With hybrid DFT (HSE06), we obtain for holes in TmKS2 (No. 166) a S at carrier concentration 1e+18 cm⁻³ and T = 600 K of 653 μV K⁻¹, a S at carrier concentration 1e+19 cm⁻³ and T = 600 K of 455 μV K⁻¹, a S at carrier concentration 1e+20 cm⁻³ and T = 600 K of 261 μV K⁻¹ and a S at carrier concentration 1e+21 cm⁻³ and T = 600 K of 92 μV K⁻¹.
With HSE06 with spin–orbit coupling, we obtain for holes in HgAg2SiTe3Se (No. 8) a S at carrier concentration 1e+18 cm⁻³ and T = 600 K of 497 μV K⁻¹, a S at carrier concentration 1e+19 cm⁻³ and T = 600 K of 306 μV K⁻¹, a S at carrier concentration 1e+20 cm⁻³ and T = 600 K of 158 μV K⁻¹ and a S at carrier concentration 1e+21 cm⁻³ and T = 600 K of 79 μV K⁻¹.
Calculations on conduction-band electrons in Sn2AgTeS3 (No. 166) with r²SCAN with spin–orbit coupling (remark: The undoped crystal's own electrons and holes change the coefficient by 10 μV/K or more up to 10¹⁹ per cm³ at 300 K, up to 10²⁰ at 600 K and up to 10²⁰ at 900 K, and the second set's often at heavier doping and lower temperature too. Those values hang on the gap, and on giving electrons and holes the same relaxation time. r2SCAN usually makes a gap too narrow. HSE06 gives these bands a gap of 0.49 eV) yield a S at carrier concentration 1e+18 cm⁻³ and T = 600 K of -35 μV K⁻¹, a S at carrier concentration 1e+19 cm⁻³ and T = 600 K of -59 μV K⁻¹, a S at carrier concentration 1e+20 cm⁻³ and T = 600 K of -181 μV K⁻¹ and a S at carrier concentration 1e+21 cm⁻³ and T = 600 K of -80 μV K⁻¹.
Calculations on conduction-band electrons in tilasite (CaMgAsO4F) with r²SCAN with spin–orbit coupling yield a S at carrier concentration 1e+18 cm⁻³ and T = 600 K of -493 μV K⁻¹, a S at carrier concentration 1e+19 cm⁻³ and T = 600 K of -298 μV K⁻¹ and a S at carrier concentration 1e+20 cm⁻³ and T = 600 K of -124 μV K⁻¹.
With r²SCAN with spin–orbit coupling, we obtain for electrons in Sr2WO5 (Pnma) a S at carrier concentration 1e+18 cm⁻³ and T = 600 K of -726 μV K⁻¹, a S at carrier concentration 1e+19 cm⁻³ and T = 600 K of -528 μV K⁻¹, a S at carrier concentration 1e+20 cm⁻³ and T = 600 K of -329 μV K⁻¹ and a S at carrier concentration 1e+21 cm⁻³ and T = 600 K of -123 μV K⁻¹.
With r²SCAN with spin–orbit coupling, we obtain for conduction-band electrons in AlBi3O6 (No. 36) a S at carrier concentration 1e+18 cm⁻³ and T = 600 K of -692 μV K⁻¹, a S at carrier concentration 1e+19 cm⁻³ and T = 600 K of -493 μV K⁻¹, a S at carrier concentration 1e+20 cm⁻³ and T = 600 K of -296 μV K⁻¹ and a S at carrier concentration 1e+21 cm⁻³ and T = 600 K of -107 μV K⁻¹.
Calculations on conduction-band electrons in PbZnCa (No. 186) with HSE06 with spin–orbit coupling yield a S at carrier concentration 1e+18 cm⁻³ and T = 600 K of -42 μV K⁻¹, a S at carrier concentration 1e+19 cm⁻³ and T = 600 K of -43 μV K⁻¹, a S at carrier concentration 1e+20 cm⁻³ and T = 600 K of -46 μV K⁻¹ and a S at carrier concentration 1e+21 cm⁻³ and T = 600 K of -46 μV K⁻¹.
With HSE06 with spin–orbit coupling, we obtain for electrons in Ba2Ge (Pnma) a S at carrier concentration 1e+18 cm⁻³ and T = 600 K of -188 μV K⁻¹, a S at carrier concentration 1e+19 cm⁻³ and T = 600 K of -259 μV K⁻¹ and a S at carrier concentration 1e+20 cm⁻³ and T = 600 K of -115 μV K⁻¹.
With HSE06 with spin–orbit coupling, we obtain for holes in MgCa5Se6 (No. 12) a S at carrier concentration 1e+18 cm⁻³ and T = 600 K of 577 μV K⁻¹, a S at carrier concentration 1e+19 cm⁻³ and T = 600 K of 380 μV K⁻¹, a S at carrier concentration 1e+20 cm⁻³ and T = 600 K of 192 μV K⁻¹ and a S at carrier concentration 1e+21 cm⁻³ and T = 600 K of 67 μV K⁻¹.
With r²SCAN with spin–orbit coupling, we obtain for conduction-band electrons in Mo2SeS3 (No. 187) (remark: The undoped crystal's own electrons and holes change the coefficient by 10 μV/K or more up to 10¹⁹ per cm³ at 900 K, and the second set's often at heavier doping and lower temperature too. Those values hang on the gap, and on giving electrons and holes the same relaxation time. r2SCAN usually makes a gap too narrow) a S at carrier concentration 1e+18 cm⁻³ and T = 600 K of -654 μV K⁻¹, a S at carrier concentration 1e+19 cm⁻³ and T = 600 K of -458 μV K⁻¹, a S at carrier concentration 1e+20 cm⁻³ and T = 600 K of -263 μV K⁻¹ and a S at carrier concentration 1e+21 cm⁻³ and T = 600 K of -106 μV K⁻¹.
With HSE06 with spin–orbit coupling, we obtain for conduction-band electrons in SnSrF4 (No. 129) a S at carrier concentration 1e+18 cm⁻³ and T = 600 K of -634 μV K⁻¹, a S at carrier concentration 1e+19 cm⁻³ and T = 600 K of -435 μV K⁻¹, a S at carrier concentration 1e+20 cm⁻³ and T = 600 K of -237 μV K⁻¹ and a S at carrier concentration 1e+21 cm⁻³ and T = 600 K of -59 μV K⁻¹.
Calculations on holes in Sr4HfO6 (R-3c) with HSE06 with spin–orbit coupling (remark: The holes are so heavy that they may hop rather than move in bands, which the calculation assumes) yield a S at carrier concentration 1e+18 cm⁻³ and T = 600 K of 821 μV K⁻¹, a S at carrier concentration 1e+19 cm⁻³ and T = 600 K of 622 μV K⁻¹, a S at carrier concentration 1e+20 cm⁻³ and T = 600 K of 425 μV K⁻¹ and a S at carrier concentration 1e+21 cm⁻³ and T = 600 K of 233 μV K⁻¹.